DFT results

DFT-r2SCAN gives Ba$_{2}$Au$_{3}$As (Fmmm, no. 69) an energy above hull of 38 meV/atom, a cohesive energy of 3.78 eV/atom, a states at Fermi level of 0.31 per eV per atom, an unenhanced Sommerfeld coefficient of 4.38 mJ/(mol K²), a density of 9.26 g/cm³ and a formation energy with spin-orbit coupling of -0.908 eV/atom.
DFT-r2SCAN predicts that Hf$_{3}$FePt$_{12}$ (P4/mmm, no. 123) has an energy above hull of 0.0 meV/atom, a cohesive energy of 6.68 eV/atom, a states at Fermi level of 0.29 per eV per atom, an unenhanced Sommerfeld coefficient of 10.9 mJ/(mol K²), a density of 19.34 g/cm³ and a formation energy with spin-orbit coupling of -0.913 eV/atom.
DFT-r2SCAN predicts that HfNiAl$_{2}$ (Cmcm, no. 63) has an energy above hull of 19 meV/atom, a cohesive energy of 5.18 eV/atom, a states at Fermi level of 0.34 per eV per atom, an unenhanced Sommerfeld coefficient of 3.16 mJ/(mol K²), a density of 7.89 g/cm³ and a formation energy with spin-orbit coupling of -0.629 eV/atom.
DFT-r2SCAN gives La3Ge2Si2 (C2/m) an energy above hull of 0.0 meV/atom, a cohesive energy of 4.99 eV/atom, a states at Fermi level of 0.35 per eV per atom, an unenhanced Sommerfeld coefficient of 5.88 mJ/(mol K²) and a density of 5.85 g/cm³.
DFT-r2SCAN gives SrPtGa$_{2}$Si (Imm2, no. 44) an energy above hull of 78 meV/atom, a cohesive energy of 4.23 eV/atom, a states at Fermi level of 0.32 per eV per atom, an unenhanced Sommerfeld coefficient of 3.75 mJ/(mol K²), a density of 7.75 g/cm³ and a formation energy with spin-orbit coupling of -0.650 eV/atom.
DFT-r2SCAN predicts that VCrCoIr (Pmmm) has an energy above hull of 128 meV/atom, a cohesive energy of 5.18 eV/atom, a states at Fermi level of 0.68 per eV per atom, an unenhanced Sommerfeld coefficient of 6.44 mJ/(mol K²), a density of 11.4 g/cm³ and a formation energy with spin-orbit coupling of -0.177 eV/atom.
DFT-r2SCAN predicts that FeRh$_{2}$Pd (R$\bar{3}$m, no. 166) has an energy above hull of 111 meV/atom, a cohesive energy of 4.94 eV/atom, a states at Fermi level of 1.30 per eV per atom, an unenhanced Sommerfeld coefficient of 12.24 mJ/(mol K²) and a density of 11.02 g/cm³.
DFT-r2SCAN gives Sc$_{2}$Fe$_{2}$In (C2/m, no. 12) an energy above hull of 213 meV/atom, a cohesive energy of 4.07 eV/atom, a states at Fermi level of 0.78 per eV per atom, an unenhanced Sommerfeld coefficient of 9.15 mJ/(mol K²) and a density of 5.95 g/cm³.
DFT-r2SCAN predicts that HfTiNi2 (P21/m) has an energy above hull of 1 meV/atom, a cohesive energy of 5.54 eV/atom, a states at Fermi level of 0.61 per eV per atom, an unenhanced Sommerfeld coefficient of 5.80 mJ/(mol K²), a density of 9.67 g/cm³ and a formation energy with spin-orbit coupling of -0.454 eV/atom.
r2SCAN+U gives Sr$_{3}$La$_{2}$CoFe$_{4}$O$_{15}$ (R$\bar{3}$m, no. 166) an energy above hull of 8 meV/atom, a states at Fermi level of 0.10 per eV per atom, an unenhanced Sommerfeld coefficient of 5.8 mJ/(mol K²) and a density of 6.11 g/cm³.
DFT-r2SCAN gives Nb2VSi6 (C222) an energy above hull of 25 meV/atom, a cohesive energy of 5.55 eV/atom, a states at Fermi level of 0.41 per eV per atom, an unenhanced Sommerfeld coefficient of 8.55 mJ/(mol K²) and a density of 5.37 g/cm³.
DFT-r2SCAN gives Th2BeC2 (I4/mmm) an energy above hull of 0.0 meV/atom, a cohesive energy of 6.56 eV/atom, a states at Fermi level of 0.51 per eV per atom, an unenhanced Sommerfeld coefficient of 6.00 mJ/(mol K²), a density of 9.65 g/cm³ and a formation energy with spin-orbit coupling of -0.388 eV/atom.
r2SCAN+rVV10 gives BaBi$_{4}$O$_{6}$Br$_{2}$ (I4/mmm, no. 139) an energy above hull of 136 meV/atom, a cohesive energy of 4.04 eV/atom, a states at Fermi level of 0.10 per eV per atom, an unenhanced Sommerfeld coefficient of 3.1 mJ/(mol K²), a density of 8.03 g/cm³ and a formation energy with spin-orbit coupling of -1.410 eV/atom.
DFT-r2SCAN predicts that Pt$_{13}$Cu$_{3}$ (Amm2, no. 38) has an energy above hull of 34 meV/atom, a cohesive energy of 5.42 eV/atom, a states at Fermi level of 1.25 per eV per atom, an unenhanced Sommerfeld coefficient of 47.2 mJ/(mol K²), a density of 19.28 g/cm³ and a formation energy with spin-orbit coupling of -0.071 eV/atom.
DFT-r2SCAN gives Mn$_{5}$Ir (Cmmm, no. 65) an energy above hull of 12 meV/atom, a cohesive energy of 4.11 eV/atom, a states at Fermi level of 0.40 per eV per atom, an unenhanced Sommerfeld coefficient of 5.64 mJ/(mol K²), a density of 9.20 g/cm³ and a formation energy with spin-orbit coupling of -0.228 eV/atom.
DFT-r2SCAN gives Ca4ZnIn3 (P4/mmm) an energy above hull of 21 meV/atom, a cohesive energy of 2.62 eV/atom, a states at Fermi level of 0.42 per eV per atom, an unenhanced Sommerfeld coefficient of 7.92 mJ/(mol K²) and a density of 4.33 g/cm³.
DFT-r2SCAN gives Zr$_{3}$NiPt$_{2}$Zn$_{3}$ (P$\bar{6}$2m, no. 189) an energy above hull of 9 meV/atom, a cohesive energy of 4.92 eV/atom, a states at Fermi level of 0.60 per eV per atom, an unenhanced Sommerfeld coefficient of 12.78 mJ/(mol K²), a density of 10.1 g/cm³ and a formation energy with spin-orbit coupling of -0.752 eV/atom.
DFT-r2SCAN predicts that SrAg$_{4}$P$_{2}$ (R$\bar{3}$m, no. 166) has an energy above hull of 76 meV/atom, a cohesive energy of 3.20 eV/atom, a states at Fermi level of 0.07 per eV per atom, an unenhanced Sommerfeld coefficient of 1.12 mJ/(mol K²) and a density of 6.94 g/cm³.
DFT-r2SCAN gives Sc$_{3}$Cu$_{2}$Ga (P$\bar{3}$m1, no. 164) an energy above hull of 7 meV/atom, a cohesive energy of 4.20 eV/atom, a states at Fermi level of 0.68 per eV per atom, an unenhanced Sommerfeld coefficient of 9.54 mJ/(mol K²) and a density of 5.22 g/cm³.
DFT-r2SCAN predicts that Mg$_{2}$Pd$_{3}$In (P$\bar{3}$m1, no. 164) has an energy above hull of 1 meV/atom, a cohesive energy of 3.73 eV/atom, a states at Fermi level of 0.34 per eV per atom, an unenhanced Sommerfeld coefficient of 4.86 mJ/(mol K²) and a density of 8.19 g/cm³.
DFT-r2SCAN predicts that ScTa$_{5}$C$_{5}$ (C2/m, no. 12) has an energy above hull of 28 meV/atom, a cohesive energy of 8.19 eV/atom, a states at Fermi level of 0.27 per eV per atom, an unenhanced Sommerfeld coefficient of 7.0 mJ/(mol K²), a density of 12.64 g/cm³ and a formation energy with spin-orbit coupling of -0.751 eV/atom.
DFT-r2SCAN gives LaCuSi (I4$_{1}$md, no. 109) an energy above hull of 22 meV/atom, a cohesive energy of 4.81 eV/atom, a states at Fermi level of 0.67 per eV per atom, an unenhanced Sommerfeld coefficient of 4.77 mJ/(mol K²) and a density of 5.97 g/cm³.
DFT-r2SCAN gives Hf$_{2}$Ir$_{5}$Pt (Pbam, no. 55) an energy above hull of 0.0 meV/atom, a cohesive energy of 7.66 eV/atom, a states at Fermi level of 0.48 per eV per atom, an unenhanced Sommerfeld coefficient of 9.04 mJ/(mol K²), a density of 20.38 g/cm³ and a formation energy with spin-orbit coupling of -0.895 eV/atom.
DFT-r2SCAN gives Nd$_{3}$Ga (Pm$\bar{3}$m, no. 221) an energy above hull of 73 meV/atom, a states at Fermi level of 1.30 per eV per atom, an unenhanced Sommerfeld coefficient of 12.24 mJ/(mol K²) and a density of 7.32 g/cm³.